Calculations on BaMgAg2In (I-4m2) with r²SCAN yield a min. optical phonon freq. at Γ (imag. as negative) of 69.67 cm⁻¹, a 300 K lattice-scattering resistivity in the basal plane of 18.27 μΩ-cm, a phonon-limited resistivity along the c axis at room temperature of 37.88 μΩ-cm, an e-ph coupling constant of 0.416 and a 300 K electron mean free path of 7.506 nm. Calculations on Y2AuGe (Amm2) with PET-OMAD-S (machine-learned potential) yield a min. optical phonon freq. at Γ (imag. as negative) of 87.18 cm⁻¹.